trigonal Zn2Pb2S3Se (P3m1, No. 156)
functional: r²SCAN
unit-cell volume: 216.0 Å³
number of atoms in the cell: 8

rhombohedral Ti5Ga2N3 (R-3m, No. 166)
functional: r²SCAN
unit cell volume (hexagonal axes, Z = 3): 366.3 Å³